1. NbPaRb2S6 in #225: HSEsol magnetic moment 0.00 μB per formula unit
2. Nb4C2N in #139: r²SCAN magnetic moment 0.00 μB/formula unit
3. NbV2Sb in Ama2: r²SCAN total spin moment per formula unit 0.00 μB
4. TiTaHf2O8 in #25: HSE (remark: another spin order may be lower) magnetic moment per formula unit 0.99 μB
5. erlichmanite (OsS2): r²SCAN net magnetic moment per formula unit 0.00 μB
6. FeCuSiO4 in #82: r²SCAN+rVV10 total spin moment 0.00 μB per formula unit
7. TiCr2NiO6 in #146: r²SCAN+U total magnetic moment per formula unit 4.0 μB
8. Y2NiOs3 in P63/mmc: r²SCAN magnetic moment per formula unit 0.00 μB
9. Sr2VTaO6 in P4/mmm: GGA-PBEsol (remark: another spin order may be lower) magnetic moment 1.91 μB/formula unit
10. SrCa3O4 in R-3m: r²SCAN total spin moment 0.00 μB per formula unit
11. D022 VPd3 in I4/mmm: GGA-PBE (remark: not the ground state) magnetic moment per formula unit 0.44 μB
12. alpha-NaFeO2-type HfSrN2: r²SCAN+rVV10 total spin moment per formula unit 0.00 μB